Calculated properties

crystal & symmetry & system & theory & electronic heat capacity coefficient [mJ/(mol K²)] & lab value \\
\hline
Pd4Ni2Pt3 & Fmm2 & - & PBEsol+DMFT & 58.797 & - \\
NiCo4Ge2 & R-3m & biaxial ε_∥ = -1.5%, (0001) plane & PBEsol+DMFT & 33.936 & - \\
oP10-CrB4 & - & - & PBEsol+DMFT & 1.275 & - \\
Nb3B2 & P4/mbm & - & PBEsol+DMFT & 3.355 & - \\
LaFe2Ga & P63/mmc & - & PBEsol+DMFT & 123.28 & - \\
LaCoPb & P4/nmm & - & PBEsol+DMFT & 31.38 & - \\
CrCo & Pmma & - & PBEsol+DMFT & 6.508 & - \\
TaW6Co & P4/mmm & - & PBEsol+DMFT & 37.328 & - \\
Pt7Ni & Fm-3m & biaxial ε_∥ = -1%, (001) plane & PBEsol+DMFT & 32.144 & - \\
HfNbSnS6 & P-31m & - & PBEsol+DMFT & 8.838 & - \\
ScTiAu2 & P4/mmm & - & PBEsol+DMFT & 23.528 & - \\
Ti3CoS6 & R-3 & - & PBEsol+DMFT & 22.14 & Co0.3333TiS2 (alloy): Sommerfeld coefficient = 30 mJ/(mol K²) \\